First-principles data

Q: What does r²SCAN give for BaP2O6 (space group P212121)?
A: The dominant Raman mode frequency is 1157 cm-1, the percentage share of the strongest Raman line in the spectrum's area is 23, the scattering efficiency of the most intense Raman band is 48 ×10⁻⁹ per cm per sr, the Raman efficiency summed over all modes is 200 ×10⁻⁹ per cm per sr and the Tr(ε∞)/3 is 2.66.

Task: estimate the r²SCAN result for CaMo2Ge2C (space group P4/mmm).
Answer: real part of the relative permittivity at 633 nm 3.3 and imaginary part of the dielectric function at 633 nm 22

Task: estimate the r2SCAN+rVV10 result for InSiAs (space group Imm2).
Answer: elastic constant C44 48.7 GPa, elastic constant C55 47.7 GPa and elastic constant C66 21.9 GPa

Task: estimate the HSE result for VRuCo2 (space group P4/mmm).
Answer: average volume per atom 11.3 Å³ per atom

Q: What does PET-OMAD-S (machine-learned potential) give for Ru3Si2 (space group P-3m1)?
A: The C44 is 63.24 GPa, the VRH Poisson's ratio is 0.358, the longitudinal sound velocity vl (polycrystalline) is 5.958 km s⁻¹, the polycrystalline shear wave velocity is 2.800 km s⁻¹ and the Debye temperature from elastic constants is 392.1 K.

Task: estimate the r2SCAN+rVV10 result for the (110) surface of Ba3SrS4 (space group P4/mmm) (ending in Ba3SrS4 over Ba3SrS4).
Answer: surface relaxation Δz of the outer Ba atoms (relative to the slab center, outward positive) 0.01 Å and surface relaxation Δz of the outer Sr atoms (relative to the slab center, outward positive) -0.30 Å

Task: estimate the r2SCAN+rVV10 result for AgMg2AlSe4 (space group I-42m).
Answer: maximum directional lattice thermal conductivity at 300 K from the Boltzmann transport equation with r2SCAN 2.66 W/(m·K)

Q: What does r²SCAN give for Rb3VO(CO3)(O2)2 (space group Cm) (at 300 K)?
A: The v_median of heat-carrying phonons is 1.9 km s⁻¹.

Q: What does r²SCAN give for amorphous Zn51Ga30Si19 oxide (remark: a learned potential made the glass)?
A: The static dielectric constant is 10.315.

Q: What does r2SCAN+rVV10 give for LiGaSn7 (space group P-43m)?
A: The average volume per atom is 30.1 Å³ per atom.

Q: What does r2SCAN with HSE06 band edges give for magnesium incorporated on the indium sublattice in CuZn2InSe4 (space group I-42m) (remark: further charges may be stable)?
A: The number of unpaired electrons per defect of charge 0 is 1 and the number of unpaired electrons per defect of charge -1 is 0.00.

Task: estimate the HSE06+BSE result for LuGaB2O6 (space group R-3) ((0001)-plane biaxial strain: -1.5%) (remark: doubtful).
Answer: lowest direct exciton binding energy 1.718 eV, lowest bright exciton energy 5.618 eV and refractive index at 589 nm including excitonic effects 1.912

Task: estimate the r²SCAN result for Ag2Bi2O2SeS (space group P4mm).
Answer: mean energy of the longitudinal polar phonons 28 meV

Q: What does r2SCAN+U give for CuVO3F (space group P-1)?
A: The ΘCW is -6.1 K.

Q: What does r²SCAN give for the (11-20) facet of Y2Ni12P7 (space group P-6) (outermost layer Y (out of Y2P), subsurface NiP and P and, on the other side, outermost layer Ni, subsurface YP (out of Y2P), Ni, NiP and Ni2P)?
A: The average surface energy is 1.61 J/m2 and the directionally averaged mean tensile surface stress f is 0.9 N/m.

Q: What does r2SCAN+rVV10 give for K2SiCl6 (space group Fm-3m)?
A: The potassium 3p occupation number per atom is 6.0, the occupied K 3p band centre relative to the VBM is -11.59 eV, the silicon 3p occupation number per atom is 2.0, the chlorine 3p occupation number per atom is 5.5 and the occupied Cl 3p band centre relative to the VBM is -1.80 eV.